Simulation summary

compound; symmetry; system; functional; remark; result
pyrite-type CdS2; Pa-3; Se incorporated on the S sublattice, in the growth that favours it most; r2SCAN with HSE06 band edges; further charges may be stable; formation energy with Fermi level at valence band top (charge 0) 0.14 eV
o-HfO2; Pca21; Hf interstitial, in the growth that favours it most; r2SCAN with HSE06 band edges; further charges may be stable; "formation energy with Fermi level at valence band top (charge +4) -9.63 eV; formation energy with Fermi level at valence band top (charge +3) -6.05 eV; formation energy with Fermi level at valence band top (charge +2) -1.99 eV; formation energy with Fermi level at valence band top (charge +1) 2.00 eV; formation energy with Fermi level at valence band top (charge 0) 6.33 eV"
alumotantite (AlO4Ta); -; Ta interstitial, in the growth that favours it most; r2SCAN with HSE06 band edges; further charges may be stable; formation energy with Fermi level at valence band top (charge -1) 8.44 eV
CaZr(SO4)3; R3c; interstitial H, in the growth that favours it most; r2SCAN with HSE06 band edges; -; "formation energy with Fermi level at valence band top (charge +1) -2.19 eV; formation energy with Fermi level at valence band top (charge -1) 5.98 eV"
BaCO3; Pmmn; Cl on O's site, site 4e at 0.25 0.55 0.63, in the growth that favours it most; r2SCAN with HSE06 band edges; further charges may be stable; "formation energy with Fermi level at valence band top (charge 0) 3.88 eV; formation energy with Fermi level at valence band top (charge -1) 7.77 eV"
Cu2InGaO4; P-3m1; In on Cu's site, in the growth that favours it most; r2SCAN with HSE06 band edges; further charges may be stable; "formation energy with Fermi level at valence band top (charge +2) 0.86 eV; formation energy with Fermi level at valence band top (charge +1) 1.52 eV; formation energy with Fermi level at valence band top (charge 0) 2.76 eV"
O4SnTi; Cmmm; vacant Sn site, in the growth that favours it most; r2SCAN with HSE06 band edges; By its imaginary polar vibration the perfect crystal would distort at 0 K, and these numbers are for the undistorted form; "formation energy with Fermi level at valence band top (charge +2) 5.23 eV; formation energy with Fermi level at valence band top (charge +1) 5.34 eV; formation energy with Fermi level at valence band top (charge 0) 6.48 eV; formation energy with Fermi level at valence band top (charge -1) 7.58 eV; formation energy with Fermi level at valence band top (charge -4) 11.01 eV"
Ca3HfN6Zr2; C2/m; Ca antisite on the Zr site, in the growth that favours it most; r2SCAN with HSE06 band edges; further charges may be stable; "formation energy with Fermi level at valence band top (charge 0) 2.75 eV; formation energy with Fermi level at valence band top (charge -1) 2.76 eV; formation energy with Fermi level at valence band top (charge -2) 2.76 eV"
AuNa2Sb; Cmcm; Ba incorporated on the Au sublattice, in the growth that favours it most; r2SCAN+rVV10 with HSE06 band edges; further charges may be stable; "formation energy with Fermi level at valence band top (charge +1) 1.77 eV; formation energy with Fermi level at valence band top (charge 0) 2.43 eV"
Mg2TeSe; P3m1; F on Te's site, in the growth that favours it most; r2SCAN+rVV10 with HSE06 band edges; further charges may be stable; "formation energy with Fermi level at valence band top (charge +1) -0.65 eV; formation energy with Fermi level at valence band top (charge -1) 4.08 eV"
Be2SnSiAs4; I-4; Eu on Sn's site, in the growth that favours it most; r2SCAN with HSE06 band edges; -; "formation energy with Fermi level at valence band top (charge +1) 2.69 eV; formation energy with Fermi level at valence band top (charge 0) 2.80 eV; formation energy with Fermi level at valence band top (charge -1) 3.23 eV; formation energy with Fermi level at valence band top (charge -2) 4.26 eV; formation energy with Fermi level at valence band top (charge -3) 6.30 eV"
Sr3WN4; Pmn21; N vacancy, site 2a at 0 0.82 0.14, in the growth that favours it most; r2SCAN with HSE06 band edges; further charges may be stable; formation energy with Fermi level at valence band top (charge +1) -1.11 eV
alpha-O5V2; Pmmn; F incorporated on the O sublattice, site 4e at 0.25 0.1 0.49, in the growth that favours it most; r2SCAN+rVV10 with HSE06 band edges; -; "formation energy with Fermi level at valence band top (charge +1) -2.02 eV; formation energy with Fermi level at valence band top (charge 0) 0.41 eV"
BaP2Si2; P42mc; H at an interstitial site, in the growth that favours it most; r2SCAN with HSE06 band edges; -; "formation energy with Fermi level at valence band top (charge +1) 0.74 eV; formation energy with Fermi level at valence band top (charge -1) 2.46 eV"
MoTe2; P-6m2; I incorporated on the Te sublattice, site 2h at 1/3 2/3 0.08, in the growth that favours it most; r2SCAN+rVV10 with HSE06 band edges; -; "formation energy with Fermi level at valence band top (charge +1) 0.91 eV; formation energy with Fermi level at valence band top (charge 0) 1.95 eV; formation energy with Fermi level at valence band top (charge -1) 3.19 eV"
BaAl4O7; Pmn21; interstitial Al, in the growth that favours it most; r2SCAN with HSE06 band edges; further charges may be stable; "formation energy with Fermi level at valence band top (charge +3) -8.98 eV; formation energy with Fermi level at valence band top (charge +2) -6.21 eV; formation energy with Fermi level at valence band top (charge +1) -1.89 eV; formation energy with Fermi level at valence band top (charge 0) 4.12 eV"
Cu3AsS4; I-42m; interstitial Cu, in the growth that favours it most; r2SCAN with HSE06 band edges; further charges may be stable; formation energy with Fermi level at valence band top (charge +1) 1.25 eV
GeSiS3; P21/c; P on Si's site, in the growth that favours it most; r2SCAN+rVV10 with HSE06 band edges; -; "formation energy with Fermi level at valence band top (charge +1) -0.23 eV; formation energy with Fermi level at valence band top (charge 0) 1.73 eV; formation energy with Fermi level at valence band top (charge -1) 2.98 eV"
K2NiF4-type O4Sr2Ti; -; La incorporated on the Sr sublattice, in the growth that favours it most; r2SCAN with HSE06 band edges; Its formation energy is below zero at every Fermi level, so either the crystal takes up this defect in bulk, or a competing phase that would limit it isn't listed; "formation energy with Fermi level at valence band top (charge +2) -3.87 eV; formation energy with Fermi level at valence band top (charge +1) -4.03 eV; formation energy with Fermi level at valence band top (charge 0) -0.51 eV"
ferroelectric LiO3Ta; R3c; N incorporated on the O sublattice, in the growth that favours it most; r2SCAN with HSE06 band edges; -; "formation energy with Fermi level at valence band top (charge +3) -3.51 eV; formation energy with Fermi level at valence band top (charge +2) -1.73 eV; formation energy with Fermi level at valence band top (charge 0) 2.53 eV; formation energy with Fermi level at valence band top (charge -1) 4.65 eV"
Zn4P6N12S; I-43m; As on S's site, in equilibrium with the phases into which the crystal would decompose; r2SCAN with HSE06 band edges; -; "formation energy with Fermi level at valence band top (charge +3) 0.74 eV; formation energy with Fermi level at valence band top (charge +2) 0.19 eV; formation energy with Fermi level at valence band top (charge +1) 0.43 eV; formation energy with Fermi level at valence band top (charge 0) 1.37 eV; formation energy with Fermi level at valence band top (charge -1) 3.10 eV"
AgF6Sb; Ia-3; F interstitial, in the growth that favours it most; r2SCAN with HSE06 band edges; "further charges may be stable; From another starting structure this defect rearranged the whole cell, so a lower form exists, its energies are upper limits, and its levels may be wrong"; "formation energy with Fermi level at valence band top (charge 0) 0.45 eV; formation energy with Fermi level at valence band top (charge -1) 2.23 eV"
α-Bi2O3; P21/c; Sn on Bi's site, site 4e at 0.02 0.18 0.36, in the growth that favours it most; r2SCAN with HSE06 band edges; -; "formation energy with Fermi level at valence band top (charge 0) 1.75 eV; formation energy with Fermi level at valence band top (charge -1) 3.43 eV"
BiO9Ta3; P21/m; vacant Bi site, in the growth that favours it most; r2SCAN with HSE06 band edges; By its imaginary polar vibration the perfect crystal would distort at 0 K, and these numbers are for the undistorted form; "formation energy with Fermi level at valence band top (charge +3) 4.26 eV; formation energy with Fermi level at valence band top (charge +1) 3.65 eV; formation energy with Fermi level at valence band top (charge 0) 5.03 eV; formation energy with Fermi level at valence band top (charge -1) 6.26 eV; formation energy with Fermi level at valence band top (charge -3) 6.99 eV"
As2Ru3Ti2; R3m; H at an interstitial site, in the growth that favours it most; r2SCAN with HSE06 band edges; -; "formation energy with Fermi level at valence band top (charge +1) 1.28 eV; formation energy with Fermi level at valence band top (charge -1) 2.42 eV"
foordite Nb2O6Sn; -; vacant O site, site 8f at 0.07 0.08 0.59, in the growth that favours it most; r2SCAN with HSE06 band edges; further charges may be stable; formation energy with Fermi level at valence band top (charge 0) 2.21 eV
wolframite-type MgMoO4; P2/c; O interstitial, in the growth that favours it most; r2SCAN with HSE06 band edges; -; "formation energy with Fermi level at valence band top (charge +1) 1.73 eV; formation energy with Fermi level at valence band top (charge 0) 3.29 eV; formation energy with Fermi level at valence band top (charge -1) 6.89 eV; formation energy with Fermi level at valence band top (charge -2) 9.80 eV"
Ca2O4Sn; Imma; Al incorporated on the Sn sublattice, in the growth that favours it most; r2SCAN with HSE06 band edges; further charges may be stable; "formation energy with Fermi level at valence band top (charge 0) 1.94 eV; formation energy with Fermi level at valence band top (charge -1) 3.43 eV"
Cd3Te4Zn; P-43m; Nd incorporated on the Cd sublattice, in the growth that favours it most; r2SCAN+rVV10 with HSE06 band edges; -; "formation energy with Fermi level at valence band top (charge +1) 0.42 eV; formation energy with Fermi level at valence band top (charge 0) 2.12 eV; formation energy with Fermi level at valence band top (charge -1) 4.35 eV"
ilmenite-type O3SnZn; -; Zn antisite on the Sn site, in the growth that favours it most; r2SCAN with HSE06 band edges; -; "formation energy with Fermi level at valence band top (charge +1) 3.17 eV; formation energy with Fermi level at valence band top (charge -1) 4.52 eV; formation energy with Fermi level at valence band top (charge -2) 6.31 eV"
filled skutterudite CeFe4P12; -; O incorporated on the P sublattice, in the growth that favours it most; r2SCAN with HSE06 band edges; -; formation energy with Fermi level at valence band top (charge +1) 2.54 eV
GeN4SiZn2; P21; P incorporated on the Si sublattice, in equilibrium with the phases into which the crystal would decompose; r2SCAN with HSE06 band edges; -; "formation energy with Fermi level at valence band top (charge +1) -2.17 eV; formation energy with Fermi level at valence band top (charge 0) 1.95 eV"